r²SCAN+D3 predicts that pyrite-type NiS<sub>2</sub> [Pa-3, #205] has an aggregate shear modulus of 73.7 GPa, a Young's modulus of a randomly oriented polycrystal of 177 GPa, an isotropic Poisson's ratio of 0.199, a second-order elastic constant C<sub>11</sub> of 202 GPa, a second-order elastic constant C<sub>12</sub> of 45.9 GPa and a second-order elastic constant C<sub>13</sub> of 45.9 GPa.

r²SCAN+rVV10 predicts that C<sub>18</sub>H<sub>18</sub>N<sub>4</sub>O<sub>10</sub>S<sub>2</sub> [P-1, #2] has a N 2p electron count per atom (filled states) of 2.9, a centroid of the occupied N 2p PDOS (E<sub>VBM</sub> = 0) of -7.28 eV, a S 3p electron count per atom (filled states) of 1.4 and a centroid of the occupied S 3p PDOS (E<sub>VBM</sub> = 0) of -6.01 eV.

r2SCAN predicts that Y<sub>2</sub>Co<sub>2</sub>Te (yttrium cobalt telluride) [P6<sub>3</sub>/mmc, #194] has a maximum spin moment within an atomic sphere of 1.66 μB, an average spin splitting within 1 eV below the valence band maximum of 0.004 eV, an average spin splitting within 1 eV above the conduction band minimum of 0.014 eV, a maximum spin polarisation of the current of 0.0 % and an energy difference E<sub>non</sub>-AM − E<sub>AM</sub> between the most stable non-altermagnetic and altermagnetic orders of -1.1 meV per magnetic atom.

r²SCAN with spin–orbit coupling predicts that C<sub>13</sub>H<sub>12</sub>O<sub>6</sub> [P2<sub>1</sub>, #4] has a spin splitting of the valence band of 0.00 meV and a conduction-band spin splitting Δ<sub>c</sub> of 1 meV.

HSE06 with spin–orbit coupling gives electron carriers in C<sub>16</sub>H<sub>14</sub>CdN<sub>6</sub>S<sub>4</sub> [P-1, #2] (remark: The electrons are so heavy that they may hop rather than move in bands, which the calculation assumes) a Seebeck coefficient at 600 K and a carrier concentration of 1e+18 cm⁻³ of -714 μV K⁻¹, a Seebeck coefficient at 600 K and a carrier concentration of 1e+19 cm⁻³ of -515 μV K⁻¹, a Seebeck coefficient at 600 K and a carrier concentration of 1e+20 cm⁻³ of -315 μV K⁻¹ and a Seebeck coefficient at 600 K and a carrier concentration of 1e+21 cm⁻³ of -97 μV K⁻¹.

SevenNet-l3i5 (machine-learned potential) gives Ga<sub>2</sub>AlInO<sub>4</sub> (gallium aluminum indium oxide) [R-3m, #166] (1 + 1 superlattice) a second-order elastic constant C<sub>44</sub> of 45.38 GPa, a Hill-averaged Poisson ratio of 0.115, a polycrystalline longitudinal elastic wave velocity v<sub>l</sub> of 4.820 km s⁻¹, a transverse sound velocity v<sub>t</sub> of the polycrystalline aggregate of 3.180 km s⁻¹ and an elastic Debye temperature θ<sub>D</sub> of 440.2 K.

r2SCAN gives Sc3PtCu2 [P-3m1] a Sc 3d projected DOS at the Fermi level (states/eV per Sc atom) of 0.70, a Pt 5d projected DOS at the Fermi level (states/eV per Pt atom) of 0.18 and a Cu 3d projected DOS at the Fermi level (states/eV per Cu atom) of 0.12.

r2SCAN gives CdMg<sub>3</sub>S<sub>4</sub> (cadmium magnesium sulfide) [Pmm2, #25] a frequency of the lowest Γ-point optical mode (negative values denote imaginary frequencies) of 62.47 1/cm, an ε<sub>∞</sub> (isotropic average) of 4.124 and a mean long-wavelength refractive index of 2.031.

r2SCAN predicts that In<sub>4</sub>GaP<sub>5</sub> (indium gallium phosphide) [Imm2, #44] has a ΔH<sub>f</sub> of -0.39 eV atom⁻¹.

HSE06 predicts that Na<sub>2</sub>LaInSe<sub>4</sub> (sodium lanthanum indium selenide) [P2/m, #10] has a cell volume per atom of 26.4 A^3/atom.

r2SCAN gives RuAsTe [P2<sub>1</sub>/c, #14] an EFG tensor eigenvalue V<sub>zz</sub> for Ru of -7.15 ×10²¹ V/m², a η<sub>Q</sub>(Ru) of 0.49, a Ru NQCC (absolute value) of 79.6 MHz, a highest pure quadrupole resonance frequency of ruthenium of 22.9 MHz, an EFG tensor eigenvalue V<sub>zz</sub> for As of 20.9 ×10²¹ V/m² and a η<sub>Q</sub>(As) of 0.25.

r2SCAN gives intermetallic CaAg<sub>8</sub>Ga<sub>4</sub> [I4/mmm, #139] an avg. Bader vol. (Ca) of 14.3 Å3, an avg. Bader vol. (Ag) of 19.3 Å3 and an avg. Bader vol. (Ga) of 15.8 Å3.

r2SCAN gives intermetallic ScNbRu<sub>2</sub> [P4/mmm, #123] a L* of 80, an a* value of -1, a b* of 4 and a chroma in the CIE L*a*b* colour space of 4.

optB88-vdW predicts that Al4AsSb3 [Pmm2] has a conduction-band effective mass of 0.11 m₀.

r2SCAN predicts that YGa<sub>3</sub>N<sub>4</sub> (yttrium gallium nitride) [Cm, #8] has a mass density of 5.66 g/cm^3, an energy relative to competing phases of 220 meV per atom and an atomisation energy per atom of 4.73 eV atom⁻¹.

r²SCAN+rVV10 predicts that Ca3AgBi2 [Pnma] has a Bader partial charge averaged over Ca sites of 1.36 e, a Bader partial charge averaged over Ag sites of -0.88 e and a Bader partial charge averaged over Bi sites of -1.60 e.

r2SCAN predicts that the (010) surface of NiAgSe3 [C2/m] (5.8 Å film) has a density of states within about 0.2 eV of the Fermi energy of 0.290 states/eV per atom.

r²SCAN+rVV10 with HSE06 band edges predicts that Au (100) (Fm-3m)/Li<sub>3</sub>Sb (100) (Fm-3m) (remark: this method failed a lab check: a barrier's change between two metals on one substrate) has an n-type Schottky barrier height of 0.929 eV and a p-type Schottky barrier height of 0.0998 eV.

r²SCAN+U gives Na<sub>2</sub>NiHfO<sub>4</sub> (sodium nickel hafnium oxide) [P2/m, #10] a Ni spin moment magnitude (with SOC) of 1.69 μB.

r²SCAN+rVV10 gives the (100) surface of CdTe (cadmium telluride) a specific surface energy of 0.44 J/m2.

r²SCAN+rVV10 gives BaTi<sub>4</sub>Te<sub>8</sub> (barium titanium telluride) [R-3m, #166] a volume dependence of the magnetic moment, ∂ln m/∂ln V of 0.44 and a bulk modulus of elasticity of 26.7 GPa.

r2SCAN gives La<sub>8</sub>Ru<sub>2</sub>C (lanthanum ruthenium carbide) [C2/m, #12] a (ρλ)_max (worst transport axis) of 43.3 ×10⁻¹⁶ Ω m² and a charge-current spin polarization P<sub>j</sub> of -13 %.

r2SCAN gives intermetallic CoIrZnGa [F-43m, #216] a reflectivity for light of wavelength 450 nm of 50 %, a reflectivity for light of wavelength 550 nm of 60 %, a reflectivity for light of wavelength 633 nm of 65 % and a reflectivity for light of wavelength 650 nm of 65 %.

r²SCAN+rVV10 predicts that amorphous Zr86Hf14 oxide (remark: a learned potential made the glass; this method failed its lab check; its conductivities tend to be low) has a κ<sub>AF</sub> at 300 K of 0.999 W/m·K and a thermal diffusivity at 300 K of 0.393 mm²/s.

r2SCAN gives the (110) surface of Tl<sub>2</sub>Cu<sub>2</sub>SnTe<sub>4</sub> (thallium copper tin telluride) [Fmm2, #42] a specific surface energy of 0.17 J/m2.

r²SCAN and r²SCAN+rVV10 predicts that LiC<sub>3</sub>O<sub>3</sub>N<sub>3</sub>H<sub>3</sub>Cl [R3m, #160] has a max. EO coefficient r<sub>ij</sub> of 0.64 pm/V, a largest EO figure of merit n³r of 2.50 pm/V and a largest n³r divided by the dielectric constant along the field of 0.58 pm/V.

PBEsol predicts that the (100) surface of CdHgSSe [Pmn2<sub>1</sub>, #31] (6.3 Å film) has a surface ionization potential of 5.80 eV.

r2SCAN predicts that μ-Nb6Co7 [R-3m] has a N(E<sub>F</sub>) of 0.88 per eV per atom.

HSE06 gives a neutral Se-site vacancy (next to 3 Cd and 1 Mg) in Mg<sub>2</sub>Cd<sub>4</sub>S<sub>3</sub>Se<sub>3</sub> [P3m1, #156] (48-atom cell) a theoretical largest E<sub>g</sub> near the Fermi energy of 1.676 eV and a theoretical occupied-unoccupied gap of 1.676 eV.

HSE06 with spin–orbit coupling predicts that p-type carriers in LaInTeO<sub>6</sub> [P312, #149] has a (PF/τ)_max (300 K) of 19 ×10¹⁰ W/(m K² s), a (PF/τ)_max (600 K) of 23 ×10¹⁰ W/(m K² s) and a (PF/τ)_max (900 K) of 22 ×10¹⁰ W/(m K² s).

r2SCAN gives intermetallic FePt<sub>2</sub>Ni [P4/mmm, #123] (-2.25% uniaxial strain along [001], other dimensions held) a density of states within about 0.2 eV of the Fermi energy of 0.570 states/eV per atom, a mean carrier speed at the Fermi energy of 4.408 10⁵ m/s, a spin polarisation in the vicinity of the Fermi level of -55.21 %, a highest spin magnetic moment among all atomic sites of 3.471 μB, an elastic strain energy of 6.932 meV per atom and a uniaxial stress (+ tensile, − compressive) of -7.534 GPa.

r2SCAN gives Ca3AuGa3 [C2/m] an unscreened plasma energy of the conduction electrons of 3.13 eV, a minimum unscreened plasma energy over polarizations of 2.42 eV, a position of the lowest plasmon resonance of 12.22 eV, a plasmonic figure of merit −ε′/ε″ at 633 nm of 0.32, an α<sub>s</sub> (opaque sample) of 42 % and a VLT (10 nm film) of 33 %.